Computed values

- Fe10CoPd [C2/m], +2% uniaxial strain along [010], other dimensions held: DFT-r2SCAN density of states within about 0.4 eV of the Fermi level 0.555 states/eV per atom, spin polarisation near the Fermi level -54.54 %, largest spin moment on one atom 3.040 μB, energy relative to the unstrained cell 3.637 meV/atom, uniaxial stress, positive in tension 4.549 GPa
- PdPtF$_{6}$ [R$\bar{3}$]: DFT-r2SCAN elastic constant (C15) 5.7 GPa
- Ba$_{6}$AuAs [P$\bar{3}$1c]: DFT-r2SCAN field gradient Vzz (Ba) -14.2 ×10²¹ V/m², field gradient's asymmetry (Ba) 0.19, quadrupole coupling size (Ba) 81.1 MHz, highest NQR line (Ba) 40.8 MHz, field gradient's asymmetry (As) 0.00
- LiBaCrF$_{6}$ [P2$_{1}$/c]: r²SCAN+U shifted to the HSE06 gap refractive index at long wavelengths 1.51, electronic permittivity 2.29, refractive index at 589 nm 1.52, birefringence at long wavelengths 0.015, birefringence at 589 nm 0.015, Abbe number 81
- NaLuTe$_{2}$ [P$\bar{3}$m1]: DFT-HSE06 calculated band gap 1.91 eV
- Ca$_{4}$PdAg$_{2}$ [R$\bar{3}$m]: DFT-r2SCAN volume 27.3 Å³/atom
- CuZn$_{2}$AlTe$_{4}$ [I$\bar{4}$2m]: DFT-HSE06 calculated band gap 2.26 eV
- Sc$_{3}$IrPd$_{2}$Al$_{3}$ [P$\bar{6}$2m]: DFT-r2SCAN interband ε2 (0.5 eV) 107, interband ε2 (0.75 eV) 59, interband ε2 (1 eV) 37, interband ε2 (1.25 eV) 21, interband ε2 (1.5 eV) 15, interband ε2 (2 eV) 18
- BaCoC [Pnma]: DFT-r2SCAN formation energy 0.04 eV/atom
- CaPd$_{2}$Sb$_{2}$ [P4/nmm]: DFT-r2SCAN wavelength (dip in reflectance) 480 nm, reflectance (dip in reflectance) 25 %
- Wadsley–Roth Nb$_{9}$O$_{21}$(PO$_{4}$) [I$\bar{4}$]: the study of doping limits (r²SCAN, against HSE06's band edges) p-type doping limit above the valence-band top 1.78 eV, n-type doping limit below the conduction-band bottom -0.55 eV
- AuI [P4$_{2}$/ncm]: r²SCAN+rVV10, corrected for spin-orbit coupling formation energy 0.01 eV/atom [expt.: formation enthalpy 0 eV/atom (298 K)]
- Mn2Al5 [P4/mbm], (201) surface: DFT-r2SCAN work function 4.26 eV
- L12 FePt$_{3}$ [Pm$\bar{3}$m], under biaxial strain of +0.8% in the (001) plane: PET-OMat-S (machine-learned potential) (remark: not the ground state) energy relative to the unstrained cell 1.371 meV/atom, mean in-plane stress, positive in tension 1.795 GPa
- Pnma Sb2S3(100) on P-4m2 InGaSb2(100) [zincblende (110)]: r²SCAN+rVV10 with HSE06 band edges valence offset (film less substrate) -1.47 eV, conduction offset (film less substrate) 0.200 eV
- Ba$_{2}$V$_{3}$O$_{9}$ [P2$_{1}$], temperature: 300 K: r²SCAN+U frequency below which heat is carried (50%) 40 cm-1, frequency below which heat is carried (90%) 393 cm-1
- La$_{2}$Pt$_{4}$CuGe$_{3}$ [P$\bar{4}$m2]: DFT-r2SCAN interband ε2 (3 eV) 10, interband ε2 (5 eV) 8.2
- MgMnV(PO4)2F2 [P1]: DFT-HSE06 sizes of the largest moments within atomic spheres (Mn) 4.12 μB, sizes of the largest moments within atomic spheres (V) 0.78 μB
- Ba$_{5}$Sn$_{3}$ [I4/mcm]: HSE06 + spin-orbit coupling undoped Seebeck coefficient with scattering by density of states (600 K) 37 μV/K, undoped Seebeck coefficient with scattering by density of states (900 K) 40 μV/K
- LuScAu$_{2}$O$_{6}$ [P2/m]: DFT-PBEsol (remark: without LO-TO splitting) highest zone-center phonon 762 cm-1
- La4P2Cl3 [P-3m1]: r²SCAN+rVV10 electrons per atom (filled shells, Cl 3p) 5.3, band centre from the Fermi level (filled shells, Cl 3p) -5.80 eV
- Sr(NO$_{2}$)$_{2}$·H$_{2}$O [P2$_{1}$]: DFT-r2SCAN bulk over shear modulus 2.15, longitudinal sound speed 4.70 km/s, transverse sound speed 2.52 km/s, mean sound speed 2.81 km/s, Debye temperature 362 K, minimum lattice thermal conductivity 1.0 W/(m K)
- MgSn$_{2}$P$_{2}$ [Cmc2$_{1}$]: DFT-r2SCAN lowest optical phonon at the zone centre (negative if imaginary) 49.11 cm⁻¹
- Ca$_{3}$Ag$_{2}$In [Cmmm]: DFT-r2SCAN resistivity times mean free path along worst axis 23.7 ×10⁻¹⁶ Ω m²